Calculated properties

## molybdenite (MoS2) (P6_3/mmc), hydrogen-rhenium pair (H_i–Re_Mo)
HSE06 results
net spin moment (charge +2): 0 μB
net spin moment (charge 0): 0 μB

## beta-Ga2O3 (C2/m), nitrogen-aluminum pair (N_O–Al_Ga)
HSE06 results
remark: Al_Ga–N_O(+5) may not be converged; the host may rearrange around Al_Ga–N_O(+5)
net spin moment (charge +5): 0 μB

## HfZrO4 (Pc), La on Zr's site next to Y on Hf's site, an ordered alloy
HSE06 results
net spin moment (charge 0): 0 μB
net spin moment (charge -2): 0 μB

## α-quartz SiO2 (P3221), Ge on Si's site next to Mg on Si's site
HSE06 results
net spin moment (charge 0): 0 μB

## Si-I, vacancy-vacancy pair (V_Si–V_Si)
HSE06 results
remark: another spin is within 0.1 eV
net spin moment (charge -1): 1 μB

## monoclinic InGaZnO4 (P2/m), interstitial hydrogen atom, ordered alloy phase
HSE06 results
net spin moment (charge +1): 0 μB

## monoclinic ZrO2, magnesium-lanthanum pair (Mg_Zr–La_Zr)
HSE06 results
net spin moment (charge -3): 0 μB

## zinc-blende GaAs (F-43m), O on As's site next to Zn on Ga's site
HSE06 results
net spin moment (charge 0): 0 μB

## α-GaN, lithium-carbon pair (Li_Ga–C_N)
HSE06 results
remark: C_N–Li_Ga can rearrange into a lower defect
net spin moment (charge +1): 0 μB
net spin moment (charge -2): 1 μB

## monoclinic HfO2 (P21/c), vacancy of Hf next to interstitial H
HSE06 results
remark: the host may rearrange around v_Hf–H_i(0)
net spin moment (charge 0): 1 μB